Simulation summary

Compound & Space group & System & Functional & Remark & Static permittivity & measured \\
\hline
RbTaSCl4 & C2 & - & r2SCAN & - & 6.4 & - \\
tetragonal LiCuGa2Se4 & I-4 & [110] axis strained uniaxially by +1.5% & r2SCAN & - & 9.6 & - \\
rhombohedral Na2SrSnI6 & R3 & - & r2SCAN & - & 10.7 & - \\
YCrS3 & Pnma & - & r2SCAN and HSE06 & - & 17.5 & - \\
TlScSe2 & R-3m & - & r2SCAN and r2SCAN+rVV10 & - & 25.7 & - \\
tetragonal NaBiS2 (sodium bismuth sulfide) & I41/amd & - & N12 & doubtful & 38.3 & - \\
triclinic BaMoF6 & P-1 & - & r2SCAN+U and HSE06 & - & 9.1 & - \\
monoclinic LaBi3Ti3O12 & Pc & - & r2SCAN & - & 87.1 & LaBi3Ti3O12 (phase not stated): static permittivity 186 (ceramic, at 100 kHz) \\